| formula | symmetry | case | theory | mean screening shift of Te 3d5/2 [eV] |
|---|---|---|---|---|
| K4Cu2Te5 | Imm2 | element: Te | r2SCAN | 0.58 |
| aluminum tin telluride (Al2SnTe4) | R-3m, #166 | element: Te | r2SCAN | 0.85 |